KInTe2(100)/hexagonal CdS(0001)A; r2SCAN+rVV10 with HSE06 band edges; valence offset (film less substrate): 0.481 eV; conduction offset (film less substrate): -0.101 eV
CaO2(001)/MgSb2O6(100); r2SCAN+rVV10 with HSE06 band edges; valence offset (film less substrate): 2.60 eV; conduction offset (film less substrate): 4.44 eV